Task: estimate the DFT-LDA result for MgZn₅S₆ (P3m1, #156).
Answer: unit cell volume 228.7 Å³ and number of atoms in the cell 12

Q: What does SevenNet-l3i5 (machine-learned potential) give for MoRuCo2 (P4/mmm)?
A: The unit cell volume (Z = 1) is 50.15 Å³.

Q: What does DFT (r2SCAN) give for LaPtP (I4₁md, #109)?
A: The unit cell volume is 254.6 Å³, the number of formula units Z is 4 and the volume per atom is 21.22 Å³.

Task: estimate the DFT (PBE) result for NaTl-type LiCd (Fd-3m).
Answer: unit cell volume (Z = 8) 303.2 Å³

Q: What does HSE06+D3 give for C4H10N4S2 (P21/c)?
A: The unit cell volume is 396.6 Å³, the number of formula units Z is 2 and the volume per atom is 9.915 Å³.

Task: estimate the PBEsol+D3(BJ) result for SrAgSF (P4/nmm, #129).
Answer: unit cell volume (Z = 2) 139.6 Å³

Q: What does CHGNet 0.3.0 (machine-learned potential) give for LaCuGe (P-6m2, #187)?
A: The unit cell volume (Z = 1) is 66.45 Å³.

Task: estimate the SevenNet-0 (machine-learned potential) result for PbFe₂ZrO₆ (R3, #146).
Answer: unit cell volume (hexagonal axes, 30 atoms) 375.1 Å³